First-principles data

PET-OMat-S (machine-learned potential) run on MgAl8 intermetallic (I4/mmm) finished: atomic volume = 17.1 Å^3/atom
PET-MAD-S 1.6 (machine-learned potential) run on La6Zn4CdSi (lanthanum zinc cadmium silicide) (Cmmm) finished: Voigt–Reuss–Hill shear modulus = 11.82 GPa, VRH Young's modulus = 32.84 GPa, ν_VRH = 0.389, isotropic aggregate VP = 3.185 km/s, polycrystalline shear wave velocity = 1.358 km/s, elastic-constant Debye temperature TD = 153.0 K